| Crystal | Space group | Functional | Result |
|---|---|---|---|
| Ga2NbTa3C2 | #156 | r2SCAN | volume of the conventional unit cell (8 atoms) 113.8 Å³ |
| AlGa3Se4 | #156 | vdW-DF-cx | volume of the conventional unit cell (8 atoms) 197.0 Å³ |
| LuKPo2 | #194 | PET-MAD-S 1.6 (machine-learned potential) | volume of the conventional unit cell 291.6 Å³; number of atoms in the cell 8 |
| ZnHgSeTe | #160 | PBE+D3 | volume of the conventional unit cell (hexagonal axes) 280.0 Å³; number of atoms in the cell 12 |